DFT results

| Formula | Symmetry | Case | Method | Remark | Result |
|---|---|---|---|---|---|
| triclinic FeV₅O₁₂ | P1, #1 | - | r²SCAN+U | - | dE_g/dP -22.6 meV/GPa; theoretical band gap volume deformation potential 1.54 eV; theoretical change in the smallest direct energy gap per unit volumetric strain 1.08 eV; fractional change in magnetic moment per fractional change in volume -0.08; bulk modulus (K) 68.0 GPa |
| SrPbBr4 | P4/mmm | - | PET-OMAD-S (machine-learned potential) | - | mean atomic volume 32.2 Å^3/atom |
| monoclinic Si₂TeS₃ | Cm, #8 | - | rVV10 | - | highest phonon frequency at q = 0 for the cell used in the calculation 551.0 cm^-1 |
| Zr2TiIr2In3 | Amm2 | (010) surface, 12.9 Å film | HISS | - | theoretical Eg 0.00 eV |
| monoclinic U₂PdGa₃ | Cm, #8 | along: 0 0 1 | r²SCAN | - | ideal tensile strength in the [001] direction 4.60 GPa; tensile strain at maximum stress 8 % |
| monoclinic CaZr₂F₁₀ | C2/c, #15 | - | r²SCAN | - | Zr NQCC (absolute value) 19.3 MHz; max. NQR freq. (Zr) 5.25 MHz |
| rhombohedral CaY₂Cu₉ | R3̄m, #166 | - | r²SCAN | - | real part of the dielectric function at 633 nm -11; imaginary part of the relative permittivity at 633 nm 13 |
| tetragonal TiTaCu | P4/nmm, #129 | - | r²SCAN | - | ΔHf -0.06 eV per atom |
| SnNbO4 | Cm | interstitial S | r²SCAN, against HSE06's band edges | - | EA − EV 1.31 eV; trap depth of the deepest defect level, relative to the nearest band edge 0.59 eV |
| tetragonal Pd₂CuSn | I4/mmm, #139 | -4.5% biaxial strain in the (010) plane, other dimensions held | r²SCAN | - | frequency of the lowest Γ-point optical mode (negative values denote imaginary frequencies) 128.2 cm^-1 |
| tetragonal Mg₃₀CdZnO₃₂ | P4/mmm, #123 | at 600 K | r²SCAN | - | wavenumber below which vibrational modes carry 50% of the heat current 68 cm^-1; wavenumber below which vibrational modes carry 90% of the heat current 300 cm^-1 |
| scheelite-type AgTcO₄ | - | - | r²SCAN | - | Fröhlich polaron constant α of conduction electrons 2.25; stabilisation energy of the electron polaron 67 meV; electron polaron mass 1.9 m0; dimensionless Fröhlich hole–phonon coupling constant 3.36; hole polaron binding energy 104 meV; polaron-renormalized hole effective mass 6.7 m0 |
| Na3SmBr6 | R-3 | - | r²SCAN+rVV10 | 4f levels left out | theoretical Eg 4.83 eV |
| monoclinic TlNpSnSe₃ | P2₁/m, #11 | - | r²SCAN+rVV10 | - | magnetic moment 0.67 Bohr magnetons per atom |
| Co(0001) on Sc2Si2O7(110) (thortveitite structure) | - | - | r²SCAN+rVV10 with HSE06 band edges | - | n-type SBH 1.96 eV |
| IrAuSn4 | P4/mmm | - | r²SCAN | - | plasma frequency 5.13 eV; √⟨v_F²⟩ 8.14 ×10⁵ m/s; ρ0 × λ 16.2 ×10⁻¹⁶ Ω m²; ωp,min 4.88 eV; largest intraband plasma frequency 5.60 eV; product of bulk resistivity and mean free path (ρ0λ) along the optimal axis 13.5 ×10⁻¹⁶ Ω m² |